Task: estimate the r2SCAN+rVV10 with HSE06 band edges result for a Sr atom occupying a K lattice site in RbKS [Pnma].
Answer: transition level above valence band (+1/0) 3.33 eV and transition level below conduction band (+1/0) 0.08 eV